DFT results

We ran r2SCAN+rVV10 on Pr2Nd2NBr2Cl3 (C2/m) and found that its nearest-neighbour Pr–N distance is 2.47 angstrom, its nearest-neighbour Nd–N distance is 2.54 angstrom, its nearest-neighbour Nd–Cl distance is 2.82 angstrom and its nearest-neighbour Nd–Br distance is 3.01 angstrom.
When MgFeAlO₄ (Imma, No. 74) is calculated with r2SCAN+U shifted to the HSE06 gap, the refractive index along the a axis at 589 nm is 1.92, the refractive index n_b at 589 nm is 1.90 and the n_c(589 nm) is 1.94.
When C₁₇H₁₃NO₃ (P1̄, No. 2) is calculated with r2SCAN+rVV10, the number of electrons in occupied 2p states per C atom is 2.7, the DOS-weighted average of E − E_VBM over occupied C 2p states is -4.78 eV, the number of electrons in occupied 1s states per H atom is 0.7, the DOS-weighted average of E − E_VBM over occupied H 1s states is -5.48 eV, the number of electrons in occupied 2p states per O atom is 4.5 and the DOS-weighted average of E − E_VBM over occupied O 2p states is -3.61 eV.
We ran r2SCAN+rVV10 on D0a Cu₃Al(021) on a hexagonal TaB₂(101̄1) substrate and found that its work per unit area to separate the interface into two free surfaces is 3.00 J/m^2, its shortest interatomic distance across the interface is 2.13 angstrom and its ΔΦ (film relative to the substrate) is 0.38 eV.
When C₁₃H₁₈N₄O₂S (P1̄, No. 2) is calculated with r2SCAN+rVV10, the average volume per atom is 9 Å³/atom.
When Sc2Ni3IrSn4 (P-4m2) is calculated with r²SCAN, the Ir atomic magnetic moment μ(Ir) is 0.14 Bohr magnetons.
We ran SOGGA11 on the point defect Al_Sn (next to 4 S and 2 Se) in Hf₂Sn₂S₇Se (Pm, No. 6) (1 in 4) (remark: doubtful: it includes the strain energy of another functional's geometry) and found that its ΔE_sub is -0.5 eV.
When In₄NAsBi₂ (P3m1, No. 156) (on the lattice of In4NAsSb2) is calculated with HSE06, the calculated band-gap energy is 0.0 eV.
When SrAuSn₃ (I4mm, No. 107) is calculated with r²SCAN, the nearest-neighbour Au–Sn distance is 2.68 angstrom and the nearest-neighbour Sr–Sn distance is 3.70 angstrom.
When α-Na2PtO3 (C2/c) is calculated with HSE06, the calculated smallest direct band-gap energy E_g,dir is 3.32 eV.
When orthorhombic SrZrO₃(010) on a fcc Cu(100) substrate is calculated with r2SCAN+rVV10 (remark: this method missed its lab check), the electronic contribution to the film's out-of-plane dielectric constant is 4.25.
We ran HSE06 on Li₂NdDyO₂Se₂ (P4mm, No. 99) (remark: 4f levels left out) and found that its calculated band-gap energy is 3.5 eV.
Measurements on InTaO4 (P2/c) find a bulk modulus of 179 GPa (wolframite). When wolframite InTaO4 (P2/c) is calculated with optB88-vdW, the bulk modulus K is 174 GPa.
Measurements on MoSi2 (I4/mmm) find a resistivity of 21.5 μΩ cm (C11b, 298 K) and a resistivity of 12.6 μΩ cm (single crystal, along c, 293 K). When alpha-MoSi₂ (I4/mmm, No. 139) is calculated with r²SCAN, the a-axis resistivity at room temperature is 17 μΩ·cm and the ρ_c(300 K) is 12 μΩ·cm.
When the (310) surface of Nb3Zn (Pm-3n) is calculated with r²SCAN, the electron work function is 4.0 eV.
We ran r²SCAN on tetragonal W₅Si₃ and found that its minimum Si–Si interatomic distance is 2.47 angstrom, its minimum W–W interatomic distance is 2.47 angstrom and its nearest-neighbour W–Si distance is 2.53 angstrom.
When InAsSe (Pnma) (scheme: MBD-FI, parts: layers) is calculated with the tool for HSE06 with many-body dispersion, the exfoliation energy E_exf at the HSE06 level with no vdW term is 0.6 meV/Å^2.
We ran r²SCAN on LaNiRhSi₂ (I4̄m2, No. 119) and found that its real permittivity ε′ at 633 nm is 2.9 and its ε″(633 nm) is 12.
When Nb2AlC on SiGe(110) is calculated with r²SCAN, the interfacial energy γ is 0.26 J/m^2.
When NiP (Cmc2₁, No. 36) is calculated with r²SCAN (remark: metallic, and in good metals electrons carry most of the heat), the κ_e (Wiedemann–Franz, 300 K) is 15 W/(m·K), the ratio of bulk modulus to shear modulus is 2.19, the longitudinal sound velocity v_L is 6.76 km s⁻¹, the shear-wave speed c_s is 3.60 km s⁻¹, the v_m is 4.03 km s⁻¹, the characteristic Debye temperature Θ is 520 K and the κ_L,min is 1.5 W/(m·K).
We ran r2SCAN+rVV10 with HSE06 band edges on the point defect O_P in In₄As₃P (Pmm2, No. 25) (in the growth that favours it most) and found that its formation energy ΔE_f with the Fermi level at the center of the bandgap is 1.53 eV.
We ran r2SCAN+rVV10 on Pm-3m YMg(111) on P63/mmc Ti2AlN(0001) and found that its work per unit area to separate the interface into two free surfaces is 2.61 J/m^2, its shortest interatomic distance across the interface is 2.74 angstrom and its ΔΦ (film relative to the substrate) is -1.36 eV.
We ran r²SCAN on the (001) facet of Y₄PtGa₃ (Imm2, No. 44) (outermost layer Y, subsurface Pt) and found that its electron work function is 3.1 eV.
Experiment gives MgGeP2 (sphalerite, F-43m) a band gap of 2.0 eV. When chalcopyrite MgGeP₂ is calculated with r²SCAN, the calculated band-gap energy is 1.7 eV.
We ran r²SCAN on Ba₄SrH₁₀ (R3̄m, No. 166) and found that its heat of formation is -0.6 eV atom⁻¹.
We ran LDA on CuCaAlSe₃ (Cm, No. 8) (remark: doubtful: it includes the strain energy of another functional's geometry) and found that its heat of formation is -0.9 eV atom⁻¹.
We ran HSE06 with spin–orbit coupling on GaP₀.₈₇₅As₀.₁₂₅/Al₀.₁₂₅Ga₀.₈₇₅P₀.₈₁₂₅Sb₀.₁₈₇₅ on GaP(001) and found that its conduction band offset ΔE_c (positive if lower in the first layer) is -0.202 eV, its valence band offset ΔE_v (positive if lower in the second layer) is -0.412 eV, its calculated energy gap of the first layer is 2.095 eV and its calculated energy gap of the second layer is 1.481 eV.
When Ba₅Au (P4/mmm, No. 123) is calculated with r²SCAN, the cohesive energy (E_coh) is 2.53 eV atom⁻¹, the calculated density is 4.59 g/cc and the DFT+SOC formation energy is -0.258 eV atom⁻¹.
We ran r²SCAN on HgZnS₂ (Cm, No. 8) and found that its E_above_hull is 29 meV per atom, its cohesive energy (E_coh) is 2.54 eV atom⁻¹, its calculated density is 6.09 g/cc and its DFT+SOC formation energy is -0.590 eV atom⁻¹.
We ran r²SCAN on Sc₄CPSe₂ (P2/m, No. 10) and found that its C44 is 81.2 GPa, its C55 is 72.5 GPa, its C66 is 79.3 GPa, its C15 is -8.5 GPa, its C25 is 14.9 GPa and its C35 is -0.4 GPa.
We ran r²SCAN on TlIrCrO₆ (P312, No. 149) (remark: doubtful) and found that its net spin moment is 0.0 μB/atom.
We ran r²SCAN on Hf2AlN MAX phase (P63/mmc) and found that its λ is 0.33, its percentage of the electron-phonon coupling constant λ from the three lowest branches is 16 %, its critical temperature for superconductivity is 0.00 K, its superconducting critical temperature T_c (anisotropic calculation) is 0.00 K, its electronic heat capacity coefficient renormalised by electron-phonon coupling is 4.1 mJ/(K² mol of formula units) and its sum of the spin-up and spin-down DOS at the Fermi energy is 0.33 per eV per atom.